Simulation summary

compound; space group; system; method; remark; result
WY6O12; R-3, rhombohedral; yttrium self-interstitial; r2SCAN with HSE06 band edges; further charges may be stable; "no-phonon line energy for hole trapping by the defect in charge state +2 2.89 eV; structural relaxation energy after a defect of charge +2 captures a hole 0.93 eV; free-to-bound emission peak (radiative hole capture, initial q = +2) 1.96 eV; 300 K emission peak width (FWHM) for capture of a VBM hole by the +2 charge state 0.65 eV"
silicon(IV) sulfide; P21/c, monoclinic; silicon-on-sulfur antisite defect, Wyck. 4e, frac. coords [0.23, 0.61, 0.51]; r2SCAN+rVV10 with HSE06 band edges; further charges may be stable; "ZPL energy for electron capture by the +1 charge state 2.60 eV; dFC (electron capture, initial charge state +1) 0.61 eV; average phonon energy ⟨ħω⟩ for electron trapping at a defect of charge +1 36 meV; lower bound on the electron–phonon coupling strength (Huang–Rhys S) for electron capture at defect charge +1 16.7; classical NMP barrier (e⁻ capture, initial charge state +1) 1.65 eV; photoluminescence peak energy for radiative recombination of a conduction-band electron with the defect in charge state +1 2.00 eV"
tantalum(V) oxide; Cm, monoclinic; samarium substitutional on tantalum, 2a (0.48, 0, 0.45); r2SCAN with HSE06 band edges; -; ZPL energy for electron capture by the +2 charge state 3.23 eV
Hf3Sr2O8; C2/m, monoclinic; fluorine substitutional on oxygen, 8j site at (0.1, 0.22, 0.89); r2SCAN with HSE06 band edges; further charges may be stable; "no-phonon line energy for hole trapping by the defect in charge state 0 5.13 eV; structural relaxation energy after a defect of charge 0 captures a hole 1.26 eV; average phonon energy for hole capture in charge state 0 58 meV; lower-bound Huang-Rhys factor for capture of a hole by the defect with charge 0 21.6; classical activation barrier to radiationless hole capture at a centre of charge 0 2.97 eV; free-to-bound emission peak (radiative hole capture, initial q = 0) 3.87 eV"
natrotantite (Ta4Na2O11); -; oxygen monovacancy, on the 36f position with (x, y, z) = (0.03, 0.28, 0.53); r2SCAN with HSE06 band edges; further charges may be stable; "no-phonon line energy for hole trapping by the defect in charge state +1 4.12 eV; structural relaxation energy after a defect of charge +1 captures a hole 1.13 eV; average phonon energy for hole capture in charge state +1 56 meV; lower-bound Huang-Rhys factor for capture of a hole by the defect with charge +1 20.0; classical activation barrier to radiationless hole capture at a centre of charge +1 1.99 eV; free-to-bound emission peak (radiative hole capture, initial q = +1) 2.99 eV"
gamma-tellurium(IV) oxide; -; fluorine substitutional on oxygen, 4a (0.17, 0.25, 0.22); r2SCAN with HSE06 band edges; -; "no-phonon line energy for hole trapping by the defect in charge state -1 2.46 eV; structural relaxation energy after a defect of charge -1 captures a hole 1.25 eV; free-to-bound emission peak (radiative hole capture, initial q = -1) 1.21 eV; 300 K emission peak width (FWHM) for capture of a VBM hole by the -1 charge state 0.64 eV"
potassium beryllium phosphate; Pna21, orthorhombic; oxygen self-interstitial; r2SCAN with HSE06 band edges; -; "ZPL energy for electron capture by the 0 charge state 3.84 eV; dFC (electron capture, initial charge state 0) 4.47 eV"
Ba3Lu4O9; R3; F on O's site, site 9b at 0.0 0.54 0.58; HSE; -; "no-phonon line energy for hole trapping by the defect in charge state 0 4.63 eV; structural relaxation energy after a defect of charge 0 captures a hole 0.73 eV; average phonon energy for hole capture in charge state 0 42 meV; lower-bound Huang-Rhys factor for capture of a hole by the defect with charge 0 17.5; classical activation barrier to radiationless hole capture at a centre of charge 0 5.17 eV; free-to-bound emission peak (radiative hole capture, initial q = 0) 3.90 eV"